Computed values

rVV10 run on In4As3Sb [Pmm2, orthorhombic] finished: volume of the unit cell (8 atoms) = 254.5 Å³
HISS run on CdLu3N [Pm-3m] finished: volume of the unit cell (Z = 1) = 103.3 Å³, volume per atom = 20.65 Å³
PBE run on ZrSe2 [Fm-3m, cubic] finished: conventional cell volume = 287.4 Å³, number of formula units Z = 4
PBEsol run on TaBGe2 [R3m] finished: unit cell volume (hexagonal axes) = 180.4 Å³, number of atoms in the cell = 12
HISS run on V5Cr [P4/mmm] finished: volume of the unit cell (Z = 1) = 75.28 Å³, volume per atom = 12.55 Å³
AM05 run on GeSi3 [P3m1, trigonal] finished: cell volume V (4 atoms) = 83.00 Å³
GFN1-xTB (tight binding) run on Mo2SSe3 [P3m1, trigonal] (remark: doubtful: it relaxed to a cell whose proportions differ from the given one's by over 8%) finished: unit cell volume = 117.6 Å³, number of atoms in the cell = 6
MACE-MPA-0 (machine-learned potential) run on MnIn [P4/mmm] finished: volume of the unit cell (Z = 1) = 35.57 Å³
SevenNet-0 (machine-learned potential) run on Sn3MoS7Te [R3m, rhombohedral] finished: cell volume (hexagonal axes) = 896.4 Å³, number of formula units Z = 3
r2SCAN run on Au2BaSe2 [Fmmm, orthorhombic] finished: unit cell volume (Z = 4) = 535.6 Å³
r2SCAN+rVV10 run on KCoGa5 [Cmcm] finished: cell volume V = 593.0 Å³, number of formula units Z = 4, volume per atom = 21.18 Å³
r2SCAN+rVV10 run on NbRbO3 [P4/mbm, tetragonal] finished: unit cell volume (Z = 4) = 270.4 Å³
rev-vdW-DF2 run on VWS4 [Cmm2, orthorhombic] finished: unit cell volume (12 atoms) = 210.7 Å³
r2SCAN+rVV10 run on C3I3N3 [R-3c, rhombohedral] finished: cell volume V (hexagonal axes) = 1161 Å³, number of atoms in the cell = 54
PET-OMat-S (machine-learned potential) run on ZrSi5Ge6 [P3m1] finished: unit cell volume (12 atoms) = 276.3 Å³
optB88-vdW run on Pb4SiGe3 [R3m, rhombohedral] finished: cell volume V (hexagonal axes) = 747.0 Å³, number of atoms in the cell = 24, volume per atom = 31.12 Å³
rVV10 run on MgB2F8 [C2/m] finished: cell volume = 254.8 Å³, number of formula units Z = 2
PBE run on ScBiAl2O6 [R3] finished: conventional cell volume (hexagonal axes) = 321.9 Å³, number of formula units Z = 3, volume per atom = 10.73 Å³
r2SCAN run on AgLaO2 [P63/mmc, hexagonal] finished: conventional cell volume = 155.5 Å³, number of atoms in the cell = 8
r2SCAN+U run on MnK2F6 [P-3m1, trigonal] finished: conventional cell volume (9 atoms) = 125.0 Å³
r2SCAN+U run on Co3O2F4 [P21/c, monoclinic] finished: cell volume = 194.6 Å³, number of formula units Z = 2
r2SCAN run on Ta2SrLi2O7 [I4/mmm, tetragonal] finished: unit cell volume (Z = 2) = 283.3 Å³
LDA run on pyrite-type FeTe2 finished: cell volume (12 atoms) = 230.5 Å³
r2SCAN run on VU2Na3Se6 [C2/m, monoclinic] finished: unit cell volume = 602.4 Å³, number of atoms in the cell = 24
PET-OMat-S (machine-learned potential) run on Tl2BaTe4 [Cccm, orthorhombic] finished: unit cell volume = 1125 Å³, number of atoms in the cell = 28
r2SCAN run on SnTl2O3 [Cmcm, orthorhombic] finished: unit cell volume (Z = 4) = 454.8 Å³
SevenNet-0 (machine-learned potential) run on YLu5O9 [P31m, trigonal] finished: unit cell volume (15 atoms) = 193.4 Å³, volume per atom = 12.89 Å³
PBEsol run on GaZnZr4 [I422, tetragonal] finished: volume of the unit cell (12 atoms) = 233.5 Å³
r2SCAN run on RhCo4 [I4/m, tetragonal] finished: cell volume V = 116.4 Å³, number of atoms in the cell = 10
PET-MAD-S 1.6 (machine-learned potential) run on Zr2HfN3 [P-3m1, trigonal] finished: conventional cell volume = 72.02 Å³, number of atoms in the cell = 6
r2SCAN run on Al2Ga7InAs2Sb8 [Pm, monoclinic] finished: volume of the unit cell = 567.8 Å³, number of formula units Z = 1
r2SCAN+rVV10 run on wurtzite MgSe [P63mc, hexagonal] finished: conventional cell volume (4 atoms) = 104.2 Å³